We ran DFT-r2SCAN on YInS3 (yttrium indium sulfide) (P2_1/m, no. 11) and found that its lowest frequency by r2SCAN among the optical phonons at the zone's centre and the waves that double the cell is 31 cm⁻¹.